DFT results

Crystal	Symmetry	Functional	Result
Ba3CaS4	Cmmm	r2SCAN+rVV10	cell volume V 483.4 Å³; number of formula units Z 2
Mg2MnIBr5	Cm	rVV10	cell volume V (Z = 2) 509.8 Å³
Li9Mg7N8	#216	DFT (PBEsol)	cell volume V (96 atoms) 972.5 Å³
quartz-type germanium(IV) oxide	-	DFT (PBEsol)	cell volume V 122.6 Å³; number of atoms in the cell 9
Ca4Au3Sb	I4/mmm	r2SCAN meta-GGA	cell volume V 396.4 Å³; number of formula units Z 2
BeScBr	#164	r2SCAN+rVV10	cell volume V 119.6 Å³; number of formula units Z 2
rutile (titanium(IV) oxide)	-	DFT-LDA	cell volume V (6 atoms) 60.35 Å³
In2NiSn	P3m1	DFT (PBE)	cell volume V (Z = 1) 91.46 Å³
MnPd2F6	#41	r2SCAN+U	cell volume V (Z = 4) 475.6 Å³
Cu3PS4	Pmn21	BLYP	cell volume V 301.9 Å³; number of formula units Z 2
4H-SiC	P63mc	r2SCAN meta-GGA	cell volume V 83.16 Å³; number of atoms in the cell 8; volume per atom 10.39 Å³
La2O3	Pnma	r2SCAN meta-GGA	cell volume V (Z = 4) 315.8 Å³; volume per atom 15.79 Å³